{"compound": "amorphous Ba8.8O60.9Bi17.1Si13.2", "method": "r2SCAN+rVV10", "remark": "a learned potential made the glass", "k_min(300 K) in the Cahill-Pohl model [W/mK]": 0.56, "high-temperature minimum thermal conductivity (Cahill model) [W/mK]": 0.58, "speed of sound (longitudinal) [km s⁻¹]": 3.35, "transverse elastic wave velocity [km s⁻¹]": 1.76}